Computed values

| crystal | space group | functional | unit cell volume [Å³] | number of formula units Z |
|---|---|---|---|---|
| SrRhAl3Si3 | Pmm2, No. 25 | r2SCAN | 144.4 | 1 |
| NiIn16Sn16O55 | P-43m, No. 215 | r2SCAN | 1087 | 1 |